Computed values

C13H8BrN3O (space group P-1, #2); r2SCAN+rVV10 shifted to the HSE06 gap; refractive index at 589 nm at 42° to the c axis: 1.60; refractive index for 589 nm light polarised at an angle of 51° to the b-axis: 1.87; n (λ = 589 nm, E at 31° to a): 2.44
Mg2SnCdTe4 (magnesium tin cadmium telluride) (space group C2/m, #12); r²SCAN; enthalpy of formation: -0.64 eV atom⁻¹
Y3Mg3Ir2Ag (space group P-62m); r²SCAN; Vzz(Ag): 3.98 ×10²¹ V/m²; EFG asymmetry (Ag): 0.00
amorphous Si oxynitride with 77% N; r2SCAN+rVV10 (remark: a learned potential made the glass; this method failed its lab check; its conductivities tend to be low); 600 K thermal conductivity by the Allen-Feldman (AF) method: 1.73 W/m·K
Pt2MnAl (space group P4/mmm); r²SCAN; Al quadrupolar coupling constant CQ (absolute value): 2.76 MHz; position of the highest-frequency peak in the aluminum NQR spectrum: 0.828 MHz
SiO2 (space group C2/m); r²SCAN; r2SCAN band gap before spin-orbit correction: 6.43 eV [expt.: SiO2 (amorphous, fused silica): band gap = 9.0 eV (298 K)]
V2CP MAX phase (space group P63/mmc); r²SCAN; intraband plasma frequency Ωp: 4.2 eV; root-mean-square Fermi velocity: 0.43 ×10⁶ m/s; N(EF) for both spins: 0.40 per eV per atom; electron-phonon coupling strength: 0.35; λtr: 0.36; median phonon energy weighted by α_tr²F(ω)/ω: 34 meV
Sr2Sc2(B2O5)(BO3)2 (space group P-1, #2); r²SCAN; modulus of rigidity: 53 GPa; Young's modulus: 137 GPa
RbLiCdO2 (rubidium lithium cadmium oxide) (space group C2/m, #12); PBEsol; polycrystalline shear modulus in the Voigt-Reuss-Hill approximation: 16.94 GPa; Young's modulus (Voigt–Reuss–Hill average): 45.80 GPa; Poisson's ratio (Hill): 0.351; longitudinal wave velocity of the polycrystalline aggregate: 3.881 km s⁻¹; transverse elastic wave velocity in the polycrystal: 1.857 km s⁻¹
NaBa3Sm3Si6O20 (space group Ama2, #40); r²SCAN (remark: 4f levels left out); upper-bound estimate of the polarization reversal barrier Eb: 164 meV per atom; upper bound on the polar well depth: 164 meV per atom; intrinsic coercive field Ec (upper bound): 853 MV/cm; excess energy of the non-polar reference phase over the polar crystal: 164 meV per atom
RbHgIrCl6 (rubidium mercury iridium chloride) (space group P312, #149); r2SCAN + spin-orbit coupling; valence-band spin splitting Δv: 150 meV; SOC-induced conduction-band spin splitting: 7 meV; spin-splitting strength α in the conduction band: 0.15 eV Å
K3Ac2CdO6 (space group C2/m); r²SCAN; spin contribution to the total magnetic moment with SOC: 0.84 μB per formula unit
NaCaHgF6 (sodium calcium mercury fluoride) (space group P4_2nm, #102); r²SCAN; Vzz(Na): -1.12 ×10²¹ V/m²; EFG asymmetry (Na): 0.72; Na quadrupolar coupling constant CQ (absolute value): 2.82 MHz; position of the highest-frequency peak in the sodium NQR spectrum: 1.52 MHz; Vzz(Ca): 3.13 ×10²¹ V/m²; EFG asymmetry (Ca): 0.74
RuS2 (ruthenium sulfide) (space group P4_2/mnm, #136); r²SCAN; mean density of states in a window of roughly ±0.2 eV centred on EF: 0.364 states/eV per atom
MnP-type PtSi (1 1 0) surface, 7.6 Å film; GAM; mean density of states in a window of roughly ±0.2 eV centred on EF: 0.372 states/eV per atom
CaY2Te4 (space group P2/m); HSE06 + spin-orbit coupling; undoped Seebeck coefficient α at 600 K (scattering rate ∝ DOS): 77 μV/K; undoped Seebeck coefficient α at 900 K (scattering rate ∝ DOS): 11 μV/K